Calculated properties

| compound | symmetry | theory | remark | result |
|---|---|---|---|---|
| BaRu3O9 | P21/m, monoclinic | r²SCAN | has imaginary modes; may be too low, without LO-TO splitting | max. phonon frequency 727 1/cm |
| ZnGa2S4 | P-42m | r²SCAN | - | max. phonon frequency 398 1/cm; zone-center wavenumber ν_LO of the highest longitudinal mode 392 1/cm; DOS-weighted average phonon frequency ω_av 228 1/cm; equivalent Debye temperature for the first phonon frequency moment 437 K; maximum phonon gap width Δω_max 36 1/cm; zero-point energy 42.4 meV atom⁻¹ |
| SrCeI4 | C2/c | r²SCAN+U | may be too low, without LO-TO splitting | max. phonon frequency 136 1/cm |
| CoP3 | Im-3 | r²SCAN | may be too low, without LO-TO splitting | max. phonon frequency 487 1/cm |
| Sr3Te2S | I4/mmm, tetragonal | r²SCAN+rVV10 | - | max. phonon frequency 257 1/cm; zone-center wavenumber ν_LO of the highest longitudinal mode 257 1/cm; DOS-weighted average phonon frequency ω_av 113 1/cm; equivalent Debye temperature for the first phonon frequency moment 217 K; maximum phonon gap width Δω_max 6 1/cm; zero-point energy 21.0 meV atom⁻¹ |
| MoAl12 | Im-3, cubic | r²SCAN | - | max. phonon frequency 380 1/cm; DOS-weighted average phonon frequency ω_av 237 1/cm; equivalent Debye temperature for the first phonon frequency moment 455 K; maximum phonon gap width Δω_max 0 1/cm; zero-point energy 44.1 meV atom⁻¹; specific heat at constant volume at 298 K 0.689 J/(g K) |
| K7Ta(SO4)6 | R-3, rhombohedral | r²SCAN | - | max. phonon frequency 1267 1/cm; zone-center wavenumber ν_LO of the highest longitudinal mode 1267 1/cm |
| K3Au3Sb2 | R-3m, rhombohedral | r²SCAN+rVV10 | - | max. phonon frequency 198 1/cm; zone-center wavenumber ν_LO of the highest longitudinal mode 198 1/cm; DOS-weighted average phonon frequency ω_av 92 1/cm; equivalent Debye temperature for the first phonon frequency moment 176 K; maximum phonon gap width Δω_max 6 1/cm; zero-point energy 17.1 meV atom⁻¹ |
| Ba2Cu7(AsO4)6 | P-1, triclinic | r²SCAN | - | max. phonon frequency 900 1/cm; zone-center wavenumber ν_LO of the highest longitudinal mode 898 1/cm; DOS-weighted average phonon frequency ω_av 371 1/cm; equivalent Debye temperature for the first phonon frequency moment 712 K; maximum phonon gap width Δω_max 138 1/cm; zero-point energy 69.0 meV atom⁻¹ |
| Ca5Te4S | Immm | r²SCAN+rVV10 | - | max. phonon frequency 272 1/cm; zone-center wavenumber ν_LO of the highest longitudinal mode 272 1/cm; DOS-weighted average phonon frequency ω_av 137 1/cm; equivalent Debye temperature for the first phonon frequency moment 263 K; maximum phonon gap width Δω_max 0 1/cm; zero-point energy 25.5 meV atom⁻¹ |
| chalcostibite-type copper antimony diselenide | - | r²SCAN+rVV10 | - | max. phonon frequency 225 1/cm; DOS-weighted average phonon frequency ω_av 128 1/cm; equivalent Debye temperature for the first phonon frequency moment 246 K; maximum phonon gap width Δω_max 0 1/cm; zero-point energy 23.8 meV atom⁻¹; specific heat at constant volume at 298 K 0.280 J/(g K) |
| CrSe2 | R3m | r²SCAN+rVV10 | - | max. phonon frequency 337 1/cm; DOS-weighted average phonon frequency ω_av 188 1/cm; equivalent Debye temperature for the first phonon frequency moment 362 K; maximum phonon gap width Δω_max 67 1/cm; zero-point energy 35.1 meV atom⁻¹; specific heat at constant volume at 298 K 0.329 J/(g K) |
| InRhF6 | C2/m, monoclinic | r²SCAN+rVV10 | - | max. phonon frequency 691 1/cm; zone-center wavenumber ν_LO of the highest longitudinal mode 691 1/cm; DOS-weighted average phonon frequency ω_av 299 1/cm; equivalent Debye temperature for the first phonon frequency moment 573 K; maximum phonon gap width Δω_max 29 1/cm; zero-point energy 55.5 meV atom⁻¹ |
| Sr2CaPtO6 | P21/c, monoclinic | r²SCAN | may be too low, without LO-TO splitting | max. phonon frequency 708 1/cm |
| CaZnNiF6 | P42nm, tetragonal | r²SCAN+U | - | max. phonon frequency 527 1/cm; zone-center wavenumber ν_LO of the highest longitudinal mode 520 1/cm; DOS-weighted average phonon frequency ω_av 261 1/cm; equivalent Debye temperature for the first phonon frequency moment 501 K; maximum phonon gap width Δω_max 10 1/cm; zero-point energy 48.6 meV atom⁻¹ |
| antifluorite dimagnesium carbide | - | r²SCAN | - | max. phonon frequency 580 1/cm; zone-center wavenumber ν_LO of the highest longitudinal mode 580 1/cm; DOS-weighted average phonon frequency ω_av 344 1/cm; equivalent Debye temperature for the first phonon frequency moment 660 K; maximum phonon gap width Δω_max 0 1/cm; zero-point energy 64.0 meV atom⁻¹ |